- tetragonal Ag7Cu3 (101) surface (P4/mmm), 8.4 Å film: SOGGA (remark: doubtful: it includes the strain energy of another functional's geometry) specific surface energy 1.45 J m⁻²
- orthorhombic cadmium selenate (CdSeO4) (Pmn21), (100) slab, 13.1 Å film: DFT (PBEsol) specific surface energy 0.36 J m⁻²
- orthorhombic YAlGeO5 (121) surface (Pbam): DFT (r2SCAN) specific surface energy 1.53 J m⁻²
- triclinic Cs7Cu7O12(O2)2 (01-1) surface (P-1): r2SCAN+U specific surface energy 0.15 J m⁻²
- half-Heusler ZrRuTe (331) surface: DFT (r2SCAN) (remark: may be polar) specific surface energy 1.57 J m⁻²
- Sm3OsO7 (Cmcm), (101) surface, ending in half a plane of O over O and O: DFT (r2SCAN) specific surface energy 1.18 J m⁻²
- tetragonal calcium yttrium aluminate (CaYAlO4) (I4mm), (001) slab: DFT (r2SCAN) (remark: may be polar) specific surface energy 1.59 J m⁻²
- monoclinic BaWN3 (010) surface (C2/m), 3.9 Å film: MACE-MPA-0+D3(BJ) (machine-learned potential) specific surface energy 0.89 J m⁻²